Calculated properties

tetragonal Mg2Co2Ga [P4/mbm] / DFT-r2SCAN / Co-3d N(E_F) per eV per Co atom 0.088 / Ga-4s N(E_F) per eV per Ga atom 0.001 / Ga-4p N(E_F) per eV per Ga atom 0.009
Sr2MgGa3Sn4 [C222], neutral Sn vacancy (site 3 of 3), 30-atom cell, from the pure elements / DFT-HSE06 (remark: doubtful: it includes the strain energy of another functional's geometry) / defect formation enthalpy ΔH_f 0.6 eV
monoclinic CrRu5 [Cm] / DFT-r2SCAN / ρλ product along the least favorable axis 12.0 ×10⁻¹⁶ Ω m²
tetragonal AgZn2AlSe4 [I-42m] / r²SCAN + spin-orbit coupling / Seebeck coefficient S_a of the undoped material at 900 K -743 μV K⁻¹ / intrinsic S_cc(900 K) -731 μV K⁻¹
cubic ruthenium ditelluride [Pa-3], H interstitial defect (H_i), in the growth that favours it most / r²SCAN with HSE06 band edges / defect formation energy at the valence band maximum (q = +1) 0.28 eV / defect formation energy at the valence band maximum (q = 0) 1.01 eV
orthorhombic BiMnS2Cl [Pnma] / DFT-r2SCAN / bulk modulus 41 GPa
AgCuAu2Sn2 [Immm], (001) surface, 20.3 Å film / DFT-r2SCAN (remark: doubtful) / density of states within about 0.2 eV of the Fermi energy 0.406 states/eV per atom
orthorhombic CsSrFeF6 [Imma] / r²SCAN+U / electron DOS effective mass 31 m₀ / effective DOS N_c (T = 300 K) 4.3e+21 cm^-3 / CB1–CB2 separation within the CBM spin channel 0.03 eV / effective mass (holes) 24 m₀ / effective hole mass for density of states calculations 12 m₀ / N_v at room temperature 1e+21 cm^-3
CoNi2Al2, thin (001)-oriented layer, about 7 Å thick (on the ordered crystal's own axes) / TASK / E_vac − E_F 4.1 eV
orthorhombic Mg2ZrIr3 [Cmmm] / DFT-r2SCAN / R(450 nm) 46 % / R(550 nm) 53 % / R(633 nm) 57 % / R(650 nm) 58 %
(1 1 0)-oriented orthorhombic AgSnInSe3 surface [Cmcm], 11.3 Å film / HISS / calculated E_g^dir 1.529 eV
tetragonal Ba2Bi2O5 [P4/mmm] / DFT-r2SCAN / real relative permittivity (n² − k²) at 633 nm 7.5 / imaginary part of the dielectric constant at a wavelength of 633 nm 3.4
monoclinic LaVO2(IO3)4·H2O [P21] / r²SCAN shifted to the HSE06 gap / refractive index n for 589 nm light polarised almost normal to the a–b plane 2.01 / refractive index along the b axis at 589 nm 2.05 / refractive index at 589 nm for light polarized at 8° to a 2.08
triclinic Mg2Cd2ZnS5 [P1], P1 order with 55% unlike pairs / DFT-r2SCAN / enthalpy of formation -1.2 eV/atom
V5O6 [C2/m], (110) surface / DFT-r2SCAN / E_surf 1.9 J/m²
monoclinic SiSSe [C2/m], at 4 GPa / HSE06+D3 (remark: without LO-TO splitting) / highest phonon wavenumber at q = 0 (without LO–TO splitting) 603 cm-1